With r2SCAN with HSE06 band edges, we obtain for the S vacancy in stannite-type GaZn2CuS4 a unpaired electrons (charge +2) of 0.00, a unpaired electrons (charge 0) of 0.00, a unpaired electrons (charge -1) of 1 and a unpaired electrons (charge -2) of 0.00.
Calculations on a Mg atom occupying a Li lattice site in monoclinic TiLiF5 in C2/c, no. 15 with r2SCAN with HSE06 band edges (remark: further charges may be stable) yield a unpaired electrons (charge +1) of 0.00 and a unpaired electrons (charge 0) of 1.
Calculations on the Ga vacancy in triclinic C8H14ClGaN6S2 in P-1, no. 2 with r2SCAN+rVV10 with HSE06 band edges yield a unpaired electrons (charge 0) of 1 and a unpaired electrons (charge -1) of 0.00.
With r2SCAN with HSE06 band edges, we obtain for a C atom occupying a N lattice site in orthorhombic AlInN2 in Pna21, no. 33 (on the 4a site, fractional coordinates 0.1, 0.15, 0.41) a unpaired electrons (charge +1) of 2, a unpaired electrons (charge 0) of 1 and a unpaired electrons (charge -1) of 0.00.